DFT results

## Ru6Ga5Ge (ruthenium gallium germanide) [No. 65]
DFT-r2SCAN results
Im ε_inter at ħω = 0.5 eV: 32
Im ε_inter at ħω = 0.75 eV: 10
Im ε_inter at ħω = 1 eV: 4.8
Im ε_inter at ħω = 1.25 eV: 2.7
Im ε_inter at ħω = 1.5 eV: 2.1
Im ε_inter at ħω = 2 eV: 5.0

## MoTe2 on PtS2
r²SCAN+rVV10 results
interface binding energy: 16.14 meV/Å^2
d_int: 3.589 Å
interface dipole: -0.195 eV

## Fe2NiPt4In [Fmmm]
DFT-r2SCAN results
magnetization M: 1.04 μB/atom

## Ba2Cu2ZrSe5 [C2/m]
r²SCAN+rVV10 shifted to the HSE06 gap results
theoretical absorption edge offset above E_g: 0.28 eV
energy at which direct absorption first reaches 10 per micrometre: 2.23 eV
direct optical absorption coefficient α at λ = 589 nm: 5.2 per μm
photovoltaic efficiency limit of a 0.5 μm film from direct optical transitions: 16.6 %

## BiITe on WSi2N4
r²SCAN+rVV10 results
interface binding energy: 14.66 meV/Å^2
d_int: 3.542 Å
interface dipole: 0.127 eV

## Cs2Pt3Se4 (cesium platinum selenide) [No. 69], electron carriers
HSE06 with spin–orbit coupling results
Seebeck coefficient at 900 K and a carrier concentration of 1e+18 cm⁻³: -742 uV/K
Seebeck coefficient at 900 K and a carrier concentration of 1e+19 cm⁻³: -544 uV/K
Seebeck coefficient at 900 K and a carrier concentration of 1e+20 cm⁻³: -346 uV/K
Seebeck coefficient at 900 K and a carrier concentration of 1e+21 cm⁻³: -148 uV/K

## R-3m GeSb2Te4(0001) on P63/mmc MoS2(0001)
r²SCAN+rVV10 with HSE06 band edges results
barrier height for holes going from the film to the substrate: 1.00 eV

## CsRbFeCl4 (cesium rubidium iron chloride) [No. 2]
r²SCAN+U+rVV10 results
average volume per atom: 30.9 Å³ per atom

## titanium(IV) oxide-B
r²SCAN shifted to the HSE06 gap results
refractive index at 589 nm for light polarized at 11° to a: 2.27
index of refraction for b-polarized light (589 nm): 2.29
refractive index n for 589 nm light polarised at 28° to the c axis: 2.35
experiment: TiO2 (rutile, P42/mnm): refractive index 2.52 (at 780 nm, in the basal plane)

## YTaF8 (yttrium tantalum fluoride) [No. 14]
r²SCAN+rVV10 results
theoretical density: 5.54 g/cm^3
energy above the convex hull of competing phases: -13 meV per atom
energy of cohesion: 5.90 eV/atom

## NaDySe2 (sodium dysprosium selenide) [No. 166], Zr-for-Dy substitution, in the growth that favours it most
r²SCAN+rVV10 with HSE06 band edges results
remark: further charges may be stable
defect formation energy ΔH_D,q (q = +1, E_F = E_V): -1.62 eV
defect formation energy ΔH_D,q (q = 0, E_F = E_V): 0.30 eV
defect formation energy ΔH_D,q (q = -1, E_F = E_V): 2.97 eV

## alpha-dysprosium sesquisulfide, at 300 K
DFT-r2SCAN results
κ_L: 3.5 W m⁻¹ K⁻¹
lattice thermal conductivity κ_pure of isotopically pure material: 3.5 W m⁻¹ K⁻¹
polycrystalline lattice thermal conductivity (100 nm grain size): 2.5 W m⁻¹ K⁻¹
lattice thermal diffusivity: 1.9 mm²/s
volumetric heat capacity at constant volume: 1.78 MJ/(m³ K)
specific-heat-weighted anharmonic phonon linewidth in percent of frequency: 1.8

## PaHg [P-6m2]
DFT-r2SCAN results
electronic density of states N(E_F) with SO coupling: 1.44 per eV per atom

## Hf3TiS2Se6 [No. 5], 2D sheet, 1 layer
r²SCAN+D3(BJ) results
cleavage energy: 0.36 J m⁻²

## barium aluminum niobate [No. 225], at 3 GPa
DFT-PBEsol results
frequency of the lowest Γ-point optical mode (negative values denote imaginary frequencies): 138.3 1/cm
mean high-frequency relative permittivity: 4.954
static refractive index n(0) averaged over directions: 2.226
optical birefringence (extraordinary minus ordinary): 0.000

## SrPdAgGe2 (strontium palladium silver germanide) [No. 119]
DFT-r2SCAN results
modulus of the palladium nuclear quadrupole coupling e²Qq/h: 36.2 MHz
highest-frequency Pd NQR line: 10.9 MHz
EFG tensor eigenvalue V_zz for Ag: 2.62 ×10²¹ V/m²
EFG asymmetry parameter η at the Ag site: 0.00
EFG tensor eigenvalue V_zz for Ge: 5.40 ×10²¹ V/m²
EFG asymmetry parameter η at the Ge site: 0.04

## MnGaO3 (manganese gallium oxide) [No. 63]
r²SCAN+U results
energy above the convex hull: 47 meV per atom
theoretical density: 5.46 g/cm^3

## I4/mcm Zr2Si(001) on P42/mnm MgF2(100)
r²SCAN+rVV10 results
shortest nearest-neighbour distance across the interface: 2.24 Å
interface dipole: 0.106 eV

## Pr2MoB2O9 [P-1], interstitial Mo
DFT-HSE06 results
remark: 4f levels left out
(5+/6+) defect level above the top of the valence band: 0.67 eV
(5+/6+) defect level below the bottom of the conduction band: 4.06 eV
(2+/3+) defect level above the top of the valence band: 2.30 eV
(2+/3+) defect level below the bottom of the conduction band: 2.43 eV
(+/2+) defect level above the top of the valence band: 2.69 eV
(+/2+) defect level below the bottom of the conduction band: 2.04 eV

## PdAuF6 [P-1]
DFT-r2SCAN results
magnetization M: 0.00 μB/atom

## GaAl4P5 (gallium aluminum phosphide) [No. 44]
DFT-r2SCAN results
theoretical density: 2.693 g/cm^3
mean nearest-neighbour (NN) spacing: 2.369 Å
lattice constant a: 3.873 Å
lattice constant b: 19.35 Å
c: 5.471 Å
average of the 4 shortest interatomic distances from the P site: 2.370 Å

## AuCd-type MoPt
DFT-r2SCAN results
elastic shear modulus: 149 GPa
Young's modulus: 383 GPa

## TeSeO4 [No. 9], O self-interstitial
DFT-HSE06 results
remark: further charges may be stable
(2-/0) defect level above the top of the valence band: 1.61 eV
(2-/0) defect level below the bottom of the conduction band: 2.58 eV

## TiO2(100) [P42/mnm] on an orthorhombic GeSe(100) substrate
r²SCAN+rVV10 results
work of interfacial separation: 0.305 J m⁻²
shortest nearest-neighbour distance across the interface: 2.80 Å
interface dipole: 0.785 eV